Calculated properties

r2SCAN+rVV10 run on Cu2Mn4WTe8 in P-42m finished: density = 6.06 g/cm³, energy above competing phases = 37 meV/atom, cohesive energy = 3.68 eV/atom
DFT (PBEsol) run on yuanjiangite (AuSn), under uniaxial strain of +1% in the [0001] direction finished: lowest optical phonon at the zone centre (negative if imaginary) = 54.45 cm⁻¹
BEEF-vdW run on tetragonal Ru1 Sn2 in I4/mcm, (110) in-plane biaxial strain of +2%, no out-of-plane cell relaxation finished: density of states within about 0.2 eV of the Fermi level = 0.730 states/eV per atom, energy relative to the unstrained cell = 11.85 meV/atom, mean in-plane stress, positive in tension = 4.482 GPa
DFT (PBEsol) run on ZrCoAl5 in P4/mmm (remark: without LO-TO splitting) finished: highest zone-center phonon frequency = 390 cm-1
HSE06 + SOC run on triclinic Nb3 S5 in P1, positive charge carriers (holes) finished: highest power factor over relaxation time (300 K) = 1.6 ×10¹⁰ W/(m K² s), highest power factor over relaxation time (600 K) = 4.8 ×10¹⁰ W/(m K² s), highest power factor over relaxation time (900 K) = 8.8 ×10¹⁰ W/(m K² s)
r2SCAN meta-GGA run on hexagonal Al1 Ru1 U1 in P-62m finished: mean interband ε2 from 800 to 2500 nm = 49
r2SCAN+U+rVV10 run on hexagonal Cl9 Mo2 Rb3 in P6_3/mmc finished: Curie Weiss temperature = -366 K
r2SCAN meta-GGA run on tetragonal Ir1 Sc2 Sn1 in P4/mmm finished: volume = 20 Å³/atom
HSE06 hybrid DFT run on monoclinic Ga4 Mg1 O7 in C2/c, Mn_Mg defect finished: transition level above valence band (+2/+1) = 0.05 eV, transition level below conduction band (+2/+1) = 4.46 eV, transition level above valence band (+1/0) = 2.32 eV, transition level below conduction band (+1/0) = 2.18 eV
r2SCAN meta-GGA run on scheelite SrWO4 in I41/a finished: highest polar longitudinal frequency = 904 cm-1
r2SCAN meta-GGA run on La3Pd2Si3 in Cmcm finished: interband ε2 (3 eV) = 11, interband ε2 (5 eV) = 8.6
v2-sregTM run on tetragonal As4 Au1 Cu3 La2 in P-4m2 (remark: doubtful) finished: density of states within about 0.4 eV of the Fermi level = 0.217 states/eV per atom